Computed values

According to r²SCAN+U, Ta₆IrCr₅O₂₄ (#10) has a calculated band gap of 0.46 eV.
At the hybrid DFT (HSE06) level, Np₂CsO₇ (#10) shows a calculated band gap of 2.18 eV.
According to HSEsol+SOC, Ag₅PO₄Te (#129) has a calculated band gap of 1.36 eV.
According to hybrid DFT (HSE06), SnSc₄Se₃ (#65) has a calculated band gap of 0.00 eV.
According to hybrid DFT (HSE06), Na₅HF₄ (#12) has a calculated band gap of 5.78 eV.
At the vdW-DF-cx level, CoIr₂Zr (#12) shows a calculated band gap of 0.00 eV.
According to RS-DDH+SOC, PbZrO3 (Amm2) has a calculated band gap of 3.70 eV.
According to hybrid DFT (HSE06), ScGe₃Te₆ (#11) has a calculated band gap of 0.00 eV.